Calculated properties

| Compound | Space group | Case | Functional | Result | experiment |
|---|---|---|---|---|---|
| Y2MnGe2 | C2/m | - | r2SCAN | largest on-site spin moment (sphere-integrated) 3.64 μ_B | - |
| Al1 Ni1 O4 Sc1 | Imma, No. 74 | - | r2SCAN+U | average partial charge on nickel by Bader partitioning 1.30 e; average partial charge on scandium by Bader partitioning 2.09 e; average partial charge on aluminum by Bader partitioning 2.56 e; average partial charge on oxygen by Bader partitioning -1.49 e | - |
| Al1 Sc1 Si1 | Cmcm, No. 63 | - | r2SCAN | bulk modulus K 104 GPa | - |
| O2 Pd1 | R-3m, No. 166 | - | optPBE-vdW | bulk modulus K 66 GPa | - |
| Cu2 S3 Sn1 | Imm2, No. 44 | - | r2SCAN | K/G 2.52; longitudinal sound velocity 4.91 km s⁻¹; transverse sound velocity 2.50 km s⁻¹; average elastic wave velocity v_m 2.80 km s⁻¹; Debye temperature θ_D 307 K; minimum lattice thermal conductivity 0.75 W/(m·K) | Cu2 S3 Sn1 (high-temperature cubic, F-43m): longitudinal speed of sound = 4.95 km/s (polycrystal, ultrasonic); Cu2 S3 Sn1 (phase not stated): Debye temperature = 214 K |
| Mn1 Mo6 Te6 | C2/m, No. 12 | - | r2SCAN+rVV10 | Mn 3d electron count per atom (filled states) 5.4; manganese 3d band centre (filled states only, Fermi level at zero) -3.96 eV; Mo 4d electron count per atom (filled states) 5.2; molybdenum 4d band centre (filled states only, Fermi level at zero) -2.88 eV; Te 5s electron count per atom (filled states) 1.8; tellurium 5s band centre (filled states only, Fermi level at zero) -11.77 eV | - |
| O4 Pb3 | Pbam, No. 55 | (001) plane strained biaxially by +0.5% | optB88-vdW | m_e* 0.52 m_0 | - |
| K2 Pu1 S4 Sn1 | P2/m, No. 10 | Sn-119 Moessbauer spectrometry | r2SCAN+rVV10 | Sn Mössbauer shift δ (w.r.t. CaSnO3 or SnO2) 3.56 mm/s; Sn quadrupole splitting -0.09 mm/s; V_zz(Sn) 0.95 ×10²¹ V/m²; EFG asymmetry (Sn) 0.94 | - |
| C15 ScNi2 | - | - | MS2 | spin moment per Sc atom 0.00 μ_B; spin moment per Ni atom 0.00 μ_B | - |
| Cs3KPo2 | P-4m2 | - | r2SCAN+rVV10 | energy above the hull (EAH) 56 meV atom⁻¹; cohesive energy 2.44 eV atom⁻¹; volumetric mass density 4.05 g/cc; energy of formation including the spin-orbit interaction -1.020 eV atom⁻¹ | - |
| Ga3 Ru4 Sn1 | P4/mmm, No. 123 | - | r2SCAN | Sn 5s electron count per atom (filled states) 1.1; tin 5s band centre (filled states only, Fermi level at zero) -8.75 eV; Sn 5p electron count per atom (filled states) 2.4; tin 5p band centre (filled states only, Fermi level at zero) -4.42 eV | - |
| Mg2NbPt3 | P4/mmm | - | r2SCAN | L* 81; a* 6; CIE 1976 b* coordinate 3; CIELAB chroma 7 | - |